{"formula": "iron aluminum bromide (FeAlBr6)", "sg": "Cm", "xc": "r2SCAN+U+rVV10", "electron effective mass along [010] [mₑ]": 4.6}